First-principles data

compound & space group & theory & result \\
\hline
Ga12MgZn6 & #148 & DFT-r2SCAN & Zn 3d orbital occupancy per atom 9.9; centre of gravity of the occupied Zn 3d states with respect to the Fermi energy -7.80 eV; Ga 4s orbital occupancy per atom 1.3; centre of gravity of the occupied Ga 4s states with respect to the Fermi energy -6.05 eV; Ga 4p orbital occupancy per atom 2.3; centre of gravity of the occupied Ga 4p states with respect to the Fermi energy -3.79 eV \\
LaPt2As2 & I4/mmm & DFT-r2SCAN & La 5d orbital occupancy per atom 2.1; centre of gravity of the occupied La 5d states with respect to the Fermi energy -3.02 eV; La 4f orbital occupancy per atom 0.2; centre of gravity of the occupied La 4f states with respect to the Fermi energy -1.85 eV; Pt 5d orbital occupancy per atom 8.8; centre of gravity of the occupied Pt 5d states with respect to the Fermi energy -3.85 eV \\
iron diboride (FeB2) & #62 & DFT-r2SCAN & Fe 3d orbital occupancy per atom 6.9; barycentre of the filled part of the Fe 3d band referenced to the valence band edge Ev -2.58 eV; B 2p orbital occupancy per atom 2.5; barycentre of the filled part of the B 2p band referenced to the valence band edge Ev -5.57 eV \\
YRu2Ga2C & P4/mmm & DFT-r2SCAN & Ga 4p orbital occupancy per atom 2.2; centre of gravity of the occupied Ga 4p states with respect to the Fermi energy -3.63 eV; C 2p orbital occupancy per atom 3.1; centre of gravity of the occupied C 2p states with respect to the Fermi energy -5.25 eV \\
CaNbSbO6 & P-31c & DFT-r2SCAN & O 2p orbital occupancy per atom 5.0; barycentre of the filled part of the O 2p band referenced to the valence band edge Ev -1.77 eV \\
Sc3MgIr2 & P4/mmm & DFT-r2SCAN & Sc 3d orbital occupancy per atom 1.9; centre of gravity of the occupied Sc 3d states with respect to the Fermi energy -2.54 eV; Ir 5d orbital occupancy per atom 8.1; centre of gravity of the occupied Ir 5d states with respect to the Fermi energy -3.27 eV \\
O6Y3Zr & #148 & DFT-r2SCAN & Y 4d orbital occupancy per atom 1.2; barycentre of the filled part of the Y 4d band referenced to the valence band edge Ev -6.48 eV; Zr 4d orbital occupancy per atom 2.0; barycentre of the filled part of the Zr 4d band referenced to the valence band edge Ev -5.91 eV; O 2p orbital occupancy per atom 4.9; barycentre of the filled part of the O 2p band referenced to the valence band edge Ev -6.10 eV \\
BaBr2F2Sr & #99 & DFT-r2SCAN & Ba 5p orbital occupancy per atom 6.0; barycentre of the filled part of the Ba 5p band referenced to the valence band edge Ev -10.37 eV; Br 4p orbital occupancy per atom 5.8; barycentre of the filled part of the Br 4p band referenced to the valence band edge Ev -0.79 eV; F 2p orbital occupancy per atom 5.8; barycentre of the filled part of the F 2p band referenced to the valence band edge Ev -2.98 eV \\